First-principles data

| formula | space group | functional | result |
|---|---|---|---|
| YPtNi intermetallic | Imma, no. 74 | GGA-PBEsol | unit cell volume (12 atoms) 197.9 Å³ |
| Sn2Ge3Si3 | Cm, no. 8 | GGA-PBE | unit cell volume 405.1 Å³; number of formula units Z 2 |